Q: What does r2SCAN+rVV10 give for tetragonal HgCsBrCl2 (space group P4/mbm) (NSP calculation)?
A: The volume is 31.8 Å3/atom.